Computed values

[LDA] sodium ferrite [R-3m, No. 166]: cell volume (hexagonal axes) = 108.4 Å³, number of atoms in the cell = 12
[GGA-PBE] LiSi2 [P-3m1, No. 164]: cell volume = 55.46 Å³, number of formula units Z = 1, volume per atom = 18.49 Å³
[r²SCAN] ZrPd2Zn [P63/mmc]: cell volume = 135.7 Å³, number of formula units Z = 2, volume per atom = 16.96 Å³
[r²SCAN] Fe5Ni4Ir2Ga [P1, No. 1] (remark: doubtful): cell volume = 146.3 Å³, number of atoms in the cell = 12
[r²SCAN] MgCuNi2C [P4/mmm]: cell volume = 55.86 Å³, number of atoms in the cell = 5, volume per atom = 11.17 Å³
[r²SCAN] TiVMn2Ga [I4mm, No. 107]: cell volume = 145.3 Å³, number of formula units Z = 2
[r²SCAN] Na3Sc3HfO8 [R-3m, No. 166]: cell volume (hexagonal axes, 45 atoms) = 570.1 Å³
[MACE-MPA-0 (machine-learned potential)] NaSi6 [Cmcm, No. 63] (remark: doubtful: it relaxed to a cell whose proportions differ from the given one's by over 8%): cell volume = 542.8 Å³, number of formula units Z = 4
[GGA-PBEsol] GaAlN2 [R3m, No. 160]: cell volume (hexagonal axes) = 131.3 Å³, number of formula units Z = 3
[LDA] Cd8SeTe7 [Pmm2, No. 25]: cell volume = 523.4 Å³, number of formula units Z = 1
[HSE] Zn3CdO2S2 [C2]: cell volume = 264.5 Å³, number of atoms in the cell = 16, volume per atom = 16.53 Å³
[r2SCAN+rVV10] BiGaTe [Pm]: cell volume (Z = 2) = 208.6 Å³
[GGA-PBEsol] AuSn2 [C2/c, No. 15]: cell volume (Z = 4) = 278.4 Å³
[vdW-DF2] InBAl2N4 [Cm, No. 8]: cell volume = 180.3 Å³, number of formula units Z = 2
[r2SCAN+rVV10] K3La2ScS6 [C2/m]: cell volume (24 atoms) = 641.0 Å³, volume per atom = 26.71 Å³
[r²SCAN] CsAgF6 [R-3m, No. 166]: cell volume (hexagonal axes) = 437.5 Å³, number of formula units Z = 3
[r2SCAN+rVV10] BaSrSiSe4 [P21, No. 4]: cell volume = 404.9 Å³, number of formula units Z = 2
[r²SCAN] SrAg4Zn [P-6m2]: cell volume = 126.5 Å³, number of atoms in the cell = 6
[PET-OMat-S (machine-learned potential)] LaCd2 [P6/mmm]: cell volume = 82.69 Å³, number of atoms in the cell = 3
[r2SCAN+rVV10] Bi4S3Te3 [C2/m, No. 12]: cell volume = 628.6 Å³, number of formula units Z = 2
[GFN1-xTB (tight binding)] Pb5GeTe6 [C2/m, No. 12]: cell volume (Z = 2) = 688.7 Å³
[r²SCAN] SrCaHf2O6 [P42/nmc, No. 137]: cell volume = 528.8 Å³, number of formula units Z = 4, volume per atom = 13.22 Å³
[MACE-MPA-0+D3(BJ) (machine-learned potential)] B20 cobalt monosilicide [P213, No. 198]: cell volume = 83.43 Å³, number of formula units Z = 4, volume per atom = 10.43 Å³
[EAM (force field)] Pt6Al [R-3, No. 148]: cell volume (hexagonal axes, 21 atoms) = 329.4 Å³, volume per atom = 15.69 Å³